First-principles data

HfIrNbTa (F$\bar{4}$3m) by GGA-PBEsol => D(E) averaged from about 0.2 eV below to about 0.2 eV above E$_F$ 0.792 states/eV per atom, mean Fermi velocity ⟨v$_F$⟩ 3.570 10⁵ m/s, polycrystalline shear modulus in the Voigt-Reuss-Hill approximation 87.40 GPa, polycrystalline Young's modulus (Hill) 231.4 GPa, elastic constant C$_{11}$ 355.8 GPa, elastic constant C$_{12}$ 150.4 GPa
Zn3Ta2O8 (C2/c), Zn migration by the interstitial mechanism, charge: 2, path: the easiest by r2SCAN on a learned potential's paths => migration energy 0.50 eV
PdAgZn3 (P21/m) by r²SCAN => number of 4d electrons per palladium atom in filled states 9.6, normalized first moment of the occupied Pd 4d projected density of states about E$_F$ -3.25 eV, number of 4d electrons per silver atom in filled states 9.9, normalized first moment of the occupied Ag 4d projected density of states about E$_F$ -5.53 eV, number of 3d electrons per zinc atom in filled states 10, normalized first moment of the occupied Zn 3d projected density of states about E$_F$ -7.75 eV
orthorhombic InOF(101) with a tetragonal V$_3$B$_2$(110) overlayer by r2SCAN+rVV10 => minimum interfacial distance 1.89 Å, interfacial dipole shift 0.114 eV
Mn4Fe2PbSn (P-4m2) by r²SCAN (remark: not the ground state; doubtful: it includes the strain energy of another functional's geometry) => formation energy from the elements 0.27 eV/atom
GaIrMg (I4mm) by r²SCAN => imaginary part of the dielectric constant due to interband transitions at 0.5 eV 22, imaginary part of the dielectric constant due to interband transitions at 0.75 eV 15, imaginary part of the dielectric constant due to interband transitions at 1 eV 12, imaginary part of the dielectric constant due to interband transitions at 1.25 eV 11, imaginary part of the dielectric constant due to interband transitions at 1.5 eV 14, imaginary part of the dielectric constant due to interband transitions at 2 eV 21
Al$_9$Mg$_2$Pd$_3$ (C2/c) by r²SCAN => average Bader charge of Mg 1.60 e, average Bader charge of Pd -3.77 e, average Bader charge of Al 0.90 e
C$_2$Hf$_2$Nb (C2/c) by r²SCAN => magnetic moment per atom 0.00 μB per atom
CeP$_2$Tc$_4$ (Cmmm) by r²SCAN => average Bader volume per Ce atom 18.8 Å3, average Bader volume per Tc atom 14.8 Å3, average Bader volume per P atom 16.5 Å3
AlB$_2$Mn$_5$Ti$_2$ (P4/mbm) by r²SCAN => formation energy from the elements -0.38 eV/atom
AgB$_2$F$_8$ (C2/m) by r2SCAN+rVV10 => distance to the convex hull 11 meV/atom, cohesive energy of the solid 4.66 eV/atom, mass density 3.81 g/cc
Al$_2$MgSe$_4$ (I$\bar{4}$) by r2SCAN and r2SCAN+rVV10 (remark: signs depend on the cell's orientation) => ionic contribution to the electro-optic coefficient r$_{41}$ -0.03 pm/V, ionic contribution to the electro-optic coefficient r$_{63}$ 0.23 pm/V, ionic contribution to the electro-optic coefficient r$_{13}$ -0.02 pm/V, ionic contribution to the electro-optic coefficient r$_{51}$ -0.13 pm/V
Li$_2$Pt (P6/mmm) by r²SCAN => bandwidth of hyperbolic dispersion 0.43 eV, average interband ε₂ between 800 and 2500 nm 7.2
IrRh$_2$Ti$_3$ (P4/mmm) by r²SCAN => number of 3d electrons per titanium atom in filled states 2.8, normalized first moment of the occupied Ti 3d projected density of states about E$_F$ -2.69 eV, number of 4d electrons per rhodium atom in filled states 8.3, normalized first moment of the occupied Rh 4d projected density of states about E$_F$ -3.38 eV, number of 5d electrons per iridium atom in filled states 7.9, normalized first moment of the occupied Ir 5d projected density of states about E$_F$ -3.88 eV
Cu$_3$NiO$_9$P$_2$ (P2$_1$/c) by r2SCAN+U => B/G ratio 2.10, longitudinal speed of sound 6.54 km/s, S-wave velocity V$_S$ 3.53 km/s, average sound velocity 3.94 km/s, θ$_{Debye}$ 534 K, minimum lattice thermal conductivity 1.6 W/(m K)
Ag$_2$O$_2$Pb (C2/c), p-type transport by r2SCAN+SOC => (S²σ/τ)_max at T = 300 K 17 ×10¹⁰ W/(m K² s), (S²σ/τ)_max at T = 600 K 30 ×10¹⁰ W/(m K² s), (S²σ/τ)_max at T = 900 K 39 ×10¹⁰ W/(m K² s)